crystal & space group & case & functional & remark & result \\
\hline
HfNb$_{3}$O$_{6}$ & R$\bar{3}$, #148 & As dopant on an O site (AsO) (3-fold site), 1 out of 24 & r²SCAN+D3(BJ) & - & substitutional energy 6.95 eV \\
Y$_{3}$ScGe$_{2}$C & Immm, #71 & - & r2SCAN meta-GGA & - & DOS(E$_{F}$) 0.068 per eV per atom \\
Ca3Si9B36C & R3m & holes & HSE06 with spin–orbit coupling & - & (PF/τ)_max (300 K) 11 ×10¹⁰ W/(m K² s); (PF/τ)_max (600 K) 19 ×10¹⁰ W/(m K² s); (PF/τ)_max (900 K) 24 ×10¹⁰ W/(m K² s) \\
RbFeN$_{2}$ & Fd$\bar{3}$m, #227 & - & r2SCAN meta-GGA & - & ρ 4.53 g/cm^3; E$_{hull}$ (compound itself excluded from the hull) 181 meV per atom; cohesive energy (E$_{coh}$) 3.75 eV per atom; electronic density of states at the Fermi level N(E$_{F}$) 0.49 per eV per atom \\
Zr$_{3}$RhPd$_{2}$ & Cmmm, #65 & - & r2SCAN meta-GGA & - & reflectance at 450 nm 37 %; reflectance at 550 nm 50 %; reflectance at 633 nm 61 %; reflectance at 650 nm 62 % \\
Zr$_{5}$Sn$_{3}$Sb & P6$_{3}$/mcm, #193 & - & r2SCAN meta-GGA & - & Bader volume averaged over Zr sites 17.2 Å3; Bader volume averaged over Sn sites 29.8 Å3; Bader volume averaged over Sb sites 26.0 Å3 \\
PbGa$_{2}$HfCl$_{8}$ & P2/m, #10 & - & r²SCAN+rVV10 & - & distance to the convex hull 99 meV per atom; cohesive energy (E$_{coh}$) 3.68 eV per atom; ρ 3.79 g/cm^3; ΔE$_{f}$ with SOC -1.458 eV per atom \\
Y$_{4}$Fe$_{3}$B$_{6}$ & C2/m, #12 & - & r2SCAN meta-GGA & without LO-TO splitting & top zone-centre optical mode 841 1/cm \\
Sr$_{3}$Ti$_{2}$VO$_{9}$ & C2/m, #12 & - & r²SCAN+U shifted to the HSE06 gap & - & calculated absorption onset relative to the band gap 1.45 eV; optical absorption edge at 10 μm⁻¹ (direct transitions only) 3.64 eV; coefficient of direct absorption for 589 nm light 0.00 per μm; theoretical maximum power conversion efficiency of a 0.5 μm thick solar cell from direct absorption 1.5 % \\
TiIr4Zn2Ga & P4/mmm & - & r2SCAN meta-GGA & - & occupation n_3d per Ti atom 2.8; Ti 3d-band center vs. E$_{F}$ (occupied states) -3.07 eV; occupation n_5d per Ir atom 8.2; Ir 5d-band center vs. E$_{F}$ (occupied states) -3.04 eV; occupation n_3d per Zn atom 9.9; Zn 3d-band center vs. E$_{F}$ (occupied states) -7.29 eV \\
KEuPd4 & F-43m & - & r2SCAN meta-GGA & - & EFG tensor eigenvalue V$_{zz}$ for K 0.00 ×10²¹ V/m²; EFG tensor eigenvalue V$_{zz}$ for Eu 0.00 ×10²¹ V/m²; EFG tensor eigenvalue V$_{zz}$ for Pd -10.2 ×10²¹ V/m²; η$_{Q}$(Pd) 0.00; Pd quadrupolar coupling magnitude 163 MHz; Pd NQR frequency ν$_{NQR}$ (highest line) 49.0 MHz \\
Sr3GeO5 & P4/ncc & Sb on Ge's site & HSE06 hybrid DFT & - & E(+1/−1) - E$_{VBM}$ 2.55 eV; E$_{CBM}$ - E(+1/−1) 2.08 eV \\
YMg2Cr3S8 & R-3m & - & Boltzmann equation in r²SCAN & - & r2SCAN BTE coherent share of κ$_{lat}$ at 300 K 2.50 %; average relative linewidth ⟨Γ/ω⟩ at 300 K from the r2SCAN phonon Boltzmann equation 0.69 % \\
Ba$_{2}$GeO$_{3}$(TeO$_{3}$) & P2$_{1}$2$_{1}$2$_{1}$, #19 & - & HSE06 hybrid DFT & - & calculated direct gap E$_{g}$^dir 3.96 eV; calculated E$_{g}$ (with SOC) 3.96 eV; ρ 5.21 g/cm^3; E$_{hull}$ (compound itself excluded from the hull) 16 meV per atom \\
X1-Lu$_{2}$SiO$_{5}$ & - & As dopant on a Si site (AsSi) & r²SCAN with HSE06 band edges & - & FWHM at 300 K of the luminescence from hole capture by a centre of charge -1 0.76 eV \\
MgMnV$_{5}$O$_{12}$ & P1, #1 & - & r²SCAN+U & - & B$_{0}$ 90 GPa \\